* M-type lutetium tantalate, O<sub>i</sub>: the study of a defect (r2SCAN, against HSE06's band edges) defect's formation energy in mid-gap, under the growth that favours it 2.47 eV, interstitial's formation energy in mid-gap, from its element 1.37 eV
* Zr<sub>3</sub>SiC<sub>2</sub> (10-10) in P6<sub>3</sub>/mmc: DFT-r2SCAN work function 3.20 eV
* RbGdCuS<sub>3</sub> in Cmcm: DFT-HSE06 computed band gap 0.52 eV
* Ba<sub>2</sub>Ir<sub>3</sub>O<sub>9</sub> in I23, dilute-limit Zn incorporation: DFT-r2SCAN (remark: it replaces Ir; with a chemical potential of -0.7 eV for the replaced atom) heat of solution from its element -0.76 eV
* Sc<sub>2</sub>Mg<sub>3</sub>Sn<sub>3</sub> (10-12) in P6<sub>3</sub>/mcm, slab: large: RPBE adsorption energy of H by RPBE -0.15 eV
* La<sub>8</sub>Bi<sub>3</sub>AsTe<sub>4</sub> in R-3m: r2SCAN+rVV10 (remark: metallic, and in good metals electrons carry most of the heat) bulk over shear modulus 1.85, longitudinal sound speed 3.77 km/s, transverse sound speed 2.11 km/s, mean sound speed 2.35 km/s, Debye temperature 216 K, minimum lattice thermal conductivity 0.42 W/(m K)
* Hf<sub>3</sub>Si<sub>2</sub> deposited on Si (111), with Se segregated at the interface: r2SCAN with HSE06 band edges (remark: this method failed its lab check) electron barrier 0.36 eV, hole barrier 0.75 eV
* FeCrO<sub>4</sub>F in C2/c: DFT-r2SCAN mean field temperature 367 K, Curie Weiss temperature -380 K, magnon bandwidth 42 meV, fastest magnon speed 23 km/s
* tetragonal Cu<sub>2</sub>HgSiTe<sub>4</sub> (001) with a tetragonal InGaSb<sub>2</sub> (001) [zincblende (100)] overlayer: r2SCAN+rVV10 work of separation 1.04 J/m², shortest distance across 2.51 Å, interface dipole 0.163 eV
* Ag6In3Al in P21/m: DFT-r2SCAN mean Bader basin volume (Ag) 19.2 Å³, mean Bader basin volume (In) 20.2 Å³, mean Bader basin volume (Al) 12.3 Å³
* Ge2MoF8 in P-1: DFT-HSE06 computed band gap 2.25 eV
* Sc<sub>3</sub>AsTe<sub>3</sub> in P6<sub>3</sub>/m: r2SCAN+rVV10 permittivity at 633 nm (ε1) 12, permittivity at 633 nm (ε2) 7.6
* Tl<sub>2</sub>In<sub>3</sub>Br<sub>8</sub> in C2/m: r2SCAN+rVV10 formation energy -0.89 eV per atom
* TlPr<sub>2</sub>MnTe<sub>5</sub> in C2/m: DFT-r2SCAN (remark: 4f moments left out) net magnetic moment 0.00 μB per atom
* Cd<sub>2</sub>GeP<sub>4</sub> in Pnma, Vac<sub>P</sub>, site 4c at 0.1 0.25 0.96: DFT-HSE06 transition level above valence band (+1/0) 0.65 eV, transition level below conduction band (+1/0) 0.62 eV, transition level above valence band (0/-1) 0.76 eV, transition level below conduction band (0/-1) 0.50 eV, transition level above valence band (-1/-2) 1.05 eV, transition level below conduction band (-1/-2) 0.22 eV
* BaCuScSe<sub>3</sub> in Cmcm: DFT-r2SCAN nearest neighbours (Cu–Se) 2.42 Å, nearest neighbours (Sc–Se) 2.72 Å, nearest neighbours (Ba–Se) 3.25 Å
* TlAgHgS<sub>2</sub> in C2/m: r2SCAN+rVV10 electron density of states mass 0.34 m_e, effective density of conduction states at 300 K 4.9e+18 per cm³, distance to the next conduction band 0.51 eV, hole mass 0.56 m_e, hole density of states mass 1.1 m_e, effective density of valence states at 300 K 3.1e+19 per cm³
* Ti<sub>5</sub>VIr<sub>6</sub> in Immm: DFT-r2SCAN states at Fermi level with spin-orbit coupling 0.43 per eV per atom, cohesive energy with spin-orbit coupling 6.43 eV/atom
* BaLaON in Pmc2<sub>1</sub>: DFT-r2SCAN formation energy -2.04 eV per atom
* α-Ga<sub>4</sub>GeO<sub>8</sub> in C2/m: G₀W₀@r2SCAN (with r2SCAN's spin-orbit coupling added) computed least direct gap by G0W0 with spin-orbit coupling 5.03 eV, computed excess of the least direct gap over the band gap by G0W0 with spin-orbit coupling 0.03 eV
* Ba<sub>2</sub>PdO<sub>3</sub> in Immm, gap: HSE06, wavelength: 193, period: 100, width: 30, height: 150: Meep, on r2SCAN with the gap of HSE06 wire-grid extinction ratio at 193 nm 41.4 dB, wire-grid transmittance at 193 nm 28 %
* Pd<sub>6</sub>AuH<sub>3</sub> in P1: DFT-r2SCAN states at the Fermi level per eV per atom of its element (Pd 4d) 0.33, states at the Fermi level per eV per atom of its element (Au 5d) 0.12, states at the Fermi level per eV per atom of its element (H 1s) 0.049
* Fe<sub>4</sub>Ag<sub>5</sub> in I4/mmm: MACE-MPA-0 (machine-learned potential) shear modulus (Hill average) 29.56 GPa, Young's modulus (Hill average) 80.16 GPa, elastic constant C11 137.9 GPa, elastic constant C12 52.02 GPa, elastic constant C13 87.40 GPa, elastic constant C33 103.9 GPa
* Co<sub>2</sub>Pd<sub>2</sub>O<sub>7</sub> in Fd-3m: r2SCAN+U elastic constant (C11) 329 GPa, elastic constant (C12) 105 GPa, elastic constant (C44) 65.5 GPa
* KTlRhF<sub>6</sub> in P312: r2SCAN+SOC magnetic anisotropy constant -0.59 MJ/m³, magnetic anisotropy energy -0.60 meV per magnetic atom
* Li<sub>5</sub>NiCl<sub>8</sub> in Cmmm: r2SCAN+U energy above hull 46 meV/atom, density 2.38 g/cm³
* Hf<sub>3</sub>Zr<sub>3</sub>C in P1: DFT-r2SCAN formation energy -0.28 eV per atom
* Ba4As2S in I-42d: r2SCAN+rVV10 energy above hull 0.0 meV/atom, cohesive energy 4.28 eV/atom, density 5.14 g/cm³
* Pd4Cu5 in Immm: DFT-r2SCAN interband ε2 (0.5 eV) 49, interband ε2 (0.75 eV) 36, interband ε2 (1 eV) 31, interband ε2 (1.25 eV) 26, interband ε2 (1.5 eV) 22, interband ε2 (2 eV) 15
* LiPbP3O9 in P-1: DFT-r2SCAN bulk over shear modulus 1.78, longitudinal sound speed 4.47 km/s, transverse sound speed 2.53 km/s, mean sound speed 2.81 km/s, Debye temperature 359 K, minimum lattice thermal conductivity 0.97 W/(m K)
* ZrZnPN in R-3m: DFT-r2SCAN electron density of states mass 2.5 m_e, effective density of conduction states at 300 K 9.8e+19 per cm³, distance to the next conduction band 0.96 eV, hole mass 0.36 m_e, hole density of states mass 0.77 m_e, effective density of valence states at 300 K 1.7e+19 per cm³
* Ca2Pt5Si3 in Ibam: DFT-r2SCAN field gradient Vzz (Ca) 2.10 ×10²¹ V/m², field gradient's asymmetry (Ca) 0.25, quadrupole coupling size (Ca) 2.07 MHz, highest NQR line (Ca) 0.440 MHz